GAM run on Ga-Fe compound GaFe (space group Pm3̄m) (remark: doubtful: it relaxed to a cell whose proportions differ from the given one's by over 8%) finished: cell volume (2 atoms) = 26.20 Å³, volume per atom = 13.10 Å³
PBEsol run on LiCuIn2Se4 (space group I-4) finished: cell volume = 396.6 Å³, number of formula units Z = 2, volume per atom = 24.78 Å³
rev-vdW-DF2 run on 2H-NbS₂ (space group P6₃/mmc) finished: cell volume = 117.4 Å³, number of formula units Z = 2, volume per atom = 19.57 Å³
PET-OMat-S (machine-learned potential) run on TiV2NbO8 (space group Pmmm) finished: cell volume (Z = 1) = 132.8 Å³
SevenNet-l3i5 (machine-learned potential) run on FeVO4 (space group C2/m) (remark: not the ground state) finished: cell volume (Z = 4) = 294.3 Å³
PBE+D3(BJ) run on As₄P₃Br₃ (space group Cm) finished: cell volume = 499.1 Å³, number of formula units Z = 2
PET-MAD-S 1.6 (machine-learned potential) run on Cd₅Zn₂Se₇ (cadmium zinc selenide) (space group R3m) finished: cell volume (hexagonal axes) = 1136 Å³, number of formula units Z = 3, volume per atom = 27.04 Å³
r²SCAN run on MgHg2S3 (space group Cm) finished: cell volume (Z = 2) = 297.8 Å³
HSE06 run on Ta2Fe2MoNi (space group C2/m) (remark: doubtful) finished: cell volume = 176.7 Å³, number of formula units Z = 2
PBE run on HfC (space group P63mc) finished: cell volume = 119.8 Å³, number of atoms in the cell = 8
r²SCAN run on TmLuCl6 (space group R-3) finished: cell volume (hexagonal axes, 24 atoms) = 651.1 Å³
HSE06 run on SrMn3InAl7Te16 (space group P1) finished: cell volume (28 atoms) = 941.4 Å³
r2SCAN+rVV10 run on Na₃La₃ZrTe₈ (sodium lanthanum zirconium telluride) (space group R3̄m) finished: cell volume (hexagonal axes) = 1579 Å³, number of atoms in the cell = 45, volume per atom = 35.08 Å³
revPBE run on Ag (space group Fm-3m) finished: cell volume = 74.37 Å³, number of atoms in the cell = 4
PBEsol run on CuZnSn₂O₆ (copper zinc tin oxide) (space group R3) finished: cell volume (hexagonal axes) = 340.4 Å³, number of atoms in the cell = 30
PET-OMat-S (machine-learned potential) run on HfRu₂NiSi₄ (hafnium ruthenium nickel silicide) (space group Pm) finished: cell volume (8 atoms) = 116.4 Å³